Computed values

Ni7Sn8 (space group P2/m)
functional: DFT-r2SCAN
shortest Ni–Sn bond length: 2.52 Å
nearest-neighbour spacing d(Ni–Ni): 2.59 Å

Pt9In2Sb (space group P4/mmm)
functional: DFT-r2SCAN
shortest Pt–In bond length: 2.82 Å
nearest-neighbour spacing d(Pt–Pt): 2.84 Å
shortest Pt–Sb bond length: 2.84 Å

LaPd3Au2 (space group P6/mmm)
functional: DFT-r2SCAN
shortest Pd–Au bond length: 2.74 Å
shortest La–Au bond length: 3.17 Å

TaNi₃Al₂ (space group P4/mmm)
functional: DFT-r2SCAN
shortest Ni–Al bond length: 2.44 Å
shortest Ta–Ni bond length: 2.70 Å

C₂H₂Cl₄ (space group P2₁2₁2₁)
functional: r²SCAN+rVV10
shortest C–H bond length: 1.09 Å
shortest C–Cl bond length: 1.77 Å

Nb₃VS₈ (space group R3̄m)
functional: r²SCAN+rVV10
shortest V–S bond length: 2.42 Å
shortest Nb–S bond length: 2.46 Å

Pd₆Au₅Sb (space group Immm)
functional: DFT-r2SCAN
shortest Pd–Sb bond length: 2.66 Å
shortest Pd–Au bond length: 2.74 Å

AgCd₂GaSe₂S₂ (space group Cm)
functional: r²SCAN+rVV10
shortest Ga–S bond length: 2.24 Å
shortest Ga–Se bond length: 2.42 Å
shortest Cd–S bond length: 2.52 Å
shortest Cd–Se bond length: 2.54 Å
shortest Ag–S bond length: 2.55 Å

LaY₂Pt₄ (space group Immm)
functional: DFT-r2SCAN
nearest-neighbour spacing d(Pt–Pt): 2.64 Å
shortest Y–Pt bond length: 2.86 Å
shortest La–Pt bond length: 3.18 Å

MoCo2Ni (space group I4/mmm)
functional: DFT-r2SCAN
shortest Co–Ni bond length: 2.50 Å
shortest Mo–Co bond length: 2.50 Å

K₂AgBr₄ (space group P4/mmm)
functional: r²SCAN+rVV10
shortest Ag–Br bond length: 2.58 Å
shortest K–Br bond length: 3.35 Å

Sb2O2(SO4) (space group P21212)
functional: r²SCAN+rVV10
shortest S–O bond length: 1.47 Å
shortest Sb–O bond length: 1.96 Å

Rb₆SnCl₈ (space group R3̄)
functional: r²SCAN+rVV10
shortest Sn–Cl bond length: 2.85 Å
shortest Rb–Cl bond length: 3.26 Å

Rh₄CuGe₂ (space group R3̄m)
functional: DFT-r2SCAN
shortest Rh–Ge bond length: 2.46 Å
shortest Rh–Cu bond length: 2.53 Å

Ag₄Au₂Ga (space group P1̄)
functional: DFT-r2SCAN
shortest Au–Ga bond length: 2.76 Å
nearest-neighbour spacing d(Ag–Ag): 2.82 Å

Ce₃NCl₃ (space group P2₁/m)
functional: DFT-r2SCAN
shortest Ce–N bond length: 2.44 Å
shortest Ce–Cl bond length: 2.83 Å

Cs₂NpBr₈ (space group C2/m)
functional: r²SCAN+rVV10
nearest-neighbour spacing d(Br–Br): 2.40 Å
shortest Np–Br bond length: 2.76 Å
shortest Cs–Br bond length: 3.48 Å

(NH₄)₂RuCl₆ (space group Fm3̄m)
functional: r²SCAN+rVV10
shortest N–H bond length: 1.02 Å
shortest Ru–Cl bond length: 2.34 Å

Li2BeI4 (space group I-42m)
functional: r²SCAN+rVV10
shortest Be–I bond length: 2.44 Å
shortest Li–I bond length: 2.75 Å

AgBCl₄ (space group P4̄2c)
functional: r²SCAN+rVV10
shortest B–Cl bond length: 1.86 Å
shortest Ag–Cl bond length: 2.54 Å

ScZr₃ (space group P6₃/mmc)
functional: DFT-r2SCAN
shortest Sc–Zr bond length: 3.17 Å

Rb₂KU₂O₇ (space group Cmcm)
functional: r²SCAN+U
shortest U–O bond length: 1.95 Å
shortest Rb–O bond length: 2.86 Å
shortest K–O bond length: 3.01 Å

TiSeO₃F₂ (space group P2₁/c)
functional: r²SCAN+rVV10
shortest Se–O bond length: 1.68 Å
shortest Ti–F bond length: 1.80 Å
shortest Ti–O bond length: 1.80 Å

RbInSn₂Cl₆ (space group C2/c)
functional: r²SCAN+rVV10
shortest Sn–Cl bond length: 2.51 Å
shortest In–Cl bond length: 2.89 Å
shortest Rb–Cl bond length: 3.26 Å

MnPd₄Au₃ (space group I4/mmm)
functional: DFT-r2SCAN
shortest Mn–Pd bond length: 2.76 Å
shortest Pd–Au bond length: 2.76 Å

Ca₂Pt₇AlSi₃ (space group I4̄m2)
functional: DFT-r2SCAN
shortest Pt–Si bond length: 2.35 Å
shortest Pt–Al bond length: 2.80 Å
nearest-neighbour spacing d(Pt–Pt): 2.80 Å
shortest Ca–Pt bond length: 3.07 Å

SrAu2InGa (space group I-4m2)
functional: DFT-r2SCAN
shortest Au–Ga bond length: 2.73 Å
shortest Au–In bond length: 2.73 Å
shortest Sr–Au bond length: 3.42 Å

Sc₃Au₄Ge₂ (space group P6̄2m)
functional: DFT-r2SCAN
shortest Au–Ge bond length: 2.56 Å
nearest-neighbour spacing d(Au–Au): 2.77 Å
shortest Sc–Au bond length: 2.85 Å

Mg₂HgS₃ (space group Fdd2)
functional: DFT-r2SCAN
shortest Mg–S bond length: 2.44 Å
shortest Hg–S bond length: 2.56 Å

La₅Ni₂Sb (space group I4/mcm)
functional: DFT-r2SCAN
shortest La–Ni bond length: 3.00 Å
shortest La–Sb bond length: 3.43 Å

KTlIn₂Br₄ (space group P2/m)
functional: r²SCAN+rVV10
shortest K–Br bond length: 3.25 Å
shortest In–Br bond length: 3.27 Å
shortest Tl–Br bond length: 3.30 Å

NaCdAs (space group Pnma)
functional: DFT-r2SCAN
shortest Cd–As bond length: 2.73 Å
shortest Na–As bond length: 3.01 Å